First-principles data

formula, space group, system, functional, κL ∥ a (within one 100 nm grain) [W/(m K)], κL ∥ b (within one 100 nm grain) [W/(m K)], lattice thermal conductivity along the c axis within a single 100 nm grain [W/(m K)]
Y2CBr2, R-3m, at 300 K, r²SCAN+rVV10, 6.6, 6.6, 0.69
YNbRh2Bi2, Pmn2_1, at 300 K, DFT-r2SCAN, 3.7, 2.9, 3.7